First-principles data

Compound; Symmetry; Functional; Index of refraction; Linear birefringence; lab value
TeO2; C2/c, No. 15; PBEsol, of the electrons alone; 2.189; 0.407; "TeO2 (phase not stated): refractive index = 2.26 (single crystal, at 630 nm, anomalous Bragg diffraction geometry); TeO2 (tellurite, Pbca): size of the birefringence = 0.35 (single crystal, at 671 nm)"
TiZrGeO6; P312, No. 149; r2SCAN, of the electrons alone, at long wavelengths; 2.260; 0.083; -
GaNaO2; Pna21, No. 33; r2SCAN, of the electrons alone, at long wavelengths; 1.703; 0.023; -
KSbO3; R-3; r2SCAN, of the electrons alone, at long wavelengths; 1.739; 0.166; -